| formula | symmetry | theory | remark | total magnetic moment [μB per formula unit] |
|---|---|---|---|---|
| HgAs2O6 | P63/mcm | r2SCAN+rVV10 | - | 0.00 |
| Mn2Co3Ga | Cmmm, orthorhombic | DFT (PBEsol) | other calculations of this phase find no net moment | 8.07 |
| Rb2Zn3Sn2S8 | C2, monoclinic | DFT (r2SCAN) | - | 0.00 |
| NiMnVO5 | C2/c, monoclinic | PBE+U | the magnetic order is undecided | 4.0 |
| Tl4RuO4 | C2/m, monoclinic | rSCAN | another spin order may be lower | 1.99 |
| CaTh2NbSn5 | Cmcm | DFT (r2SCAN) | - | 0.00 |
| thallium bismuth sulfide | R3m, rhombohedral | r2SCAN+rVV10 | - | 0.00 |
| TlPbMn2SeBr5 | Amm2 | r2SCAN+U+rVV10 | - | 0.00 |